crystal  symmetry  method  Bader volume averaged over Na sites [Å^3]  Bader volume averaged over Bi sites [Å^3]  Bader volume averaged over Mg sites [Å^3]  Bader volume averaged over Se sites [Å^3]
NaBiMgSe3 (sodium bismuth magnesium selenide)  P21/m  r2SCAN+rVV10  9.3  23.1  6.4  35.4